formula	symmetry	case	measured	functional	remark	result
indium iodide (InI)	Cmcm, no. 63	-	-	r2SCAN+rVV10	-	highest mode slope 8.7 cm-1/GPa; highest mode Gruneisen parameter 1.90; least Gruneisen parameter of modes from 50 cm-1 1.0; bulk modulus 19 GPa
HfZrTi2P2	I4mm	(114) surface	-	DFT (r2SCAN)	-	surface energy 2.15 J/m2
BaZr4(PO4)6	R-3	at 300 K	-	DFT (r2SCAN)	-	frequency below which heat is carried (90%) 298 cm-1
rubidium scandium telluride (RbSc5Te8)	C2/m, no. 12	-	-	r2SCAN + spin-orbit coupling	-	valence split off energy 0.81 eV; valence spin splitting 0.00 meV; valence spin splitting coefficient α 0.00 eV Å; conduction spin splitting 0.00 meV; conduction spin splitting coefficient α 0.00 eV Å
La2AgZn	Fm-3m	-	-	DFT (r2SCAN)	-	elastic constant (C11) 65.0 GPa; elastic constant (C12) 45.4 GPa; elastic constant (C44) 27.4 GPa
intermetallic VPd3	P63/mmc, no. 194	silver substituting for palladium, 1 in every 18 substituted	-	hybrid DFT (HSE06)	doubtful: the cells may be in different spin or electronic states, so their differences needn't come from the stated change	density of states within about 0.4 eV of the Fermi level 0.297 states/eV per atom; spin polarisation near the Fermi level 17.72 %; largest spin moment on one atom 2.052 μB
NaLiBe2As2	P-3m1	-	-	DFT-PBEsol	-	calculated smallest direct gap 1.852 eV
cubic K2SnBr6	Fm-3m	-	K2SnBr6 (phase not stated): density = 3.783 g/cm³, formation enthalpy = -1.4026 eV/atom (298 K)	r2SCAN+rVV10	-	energy above hull 16 meV/atom; cohesive energy 2.92 eV/atom; density 3.89 g/cm³; formation energy with spin-orbit coupling -1.343 eV/atom